- famatinite Cu3SbS4 in I-42m: r2SCAN+rVV10 magnetic moment 0.00 μB/formula unit
- Mn7 O12 Pb1 in Im-3: DFT-r2SCAN net magnetisation 26.98 μB per formula unit
- Cr1 Na1 O4 P1 in C2/c: r2SCAN+U+rVV10 net magnetic moment 0.00 μB per formula unit
- Pt2 Se5 Te3 V2 in P3m1: r2SCAN+rVV10 (remark: another spin order may be lower) net moment per formula unit 2.46 μB
- Ca3 Cu8 O11 in Ama2: r2SCAN+U+rVV10 net moment per formula unit 0.00 μB
- Ba1 Mn2 N2 in C2/c: DFT-r2SCAN total spin moment per formula unit 0.00 μB
- Co1 Cu6 Ni1 in P-6m2: DFT-PBEsol (remark: another spin order may be lower) net moment per formula unit 1.60 μB
- Nb4 Pt1 Zn2 in Cmmm: DFT-r2SCAN net magnetisation 0.00 μB per formula unit
- L10 NiFe in P4/mmm: WC magnetic moment 3.13 μB/formula unit
- Al1 Co8 Ga4 Mn3 in Pm-3m: DFT-r2SCAN (remark: another spin order may be lower) total spin moment 14.89 μB per formula unit
- Cu2 Se5 Ta2 in P312: r2SCAN+rVV10 magnetic moment 0.00 μB per formula unit
- Hf1 Mo1 O6 W1 in P1: r2SCANh (remark: not the ground state) total magnetic moment 2.00 μB per formula unit